Computed values

| formula | symmetry | functional | result |
|---|---|---|---|
| hexagonal YRh2Zn3 | P6/mmm | r2SCAN+rVV10 | cell volume 97.80 Å³; number of atoms in the cell 6 |
| monoclinic Zr2PdSi2 | C2/m | DFT-PBEsol | volume of the conventional unit cell (10 atoms) 166.4 Å³ |
| Cu3VSe4 | P-43m | r2SCAN+rVV10 | unit cell volume (Z = 1) 169.3 Å³ |
| MgFeO4 | Cmcm | DFT-r2SCAN | unit cell volume 285.8 Å³; number of formula units Z 4 |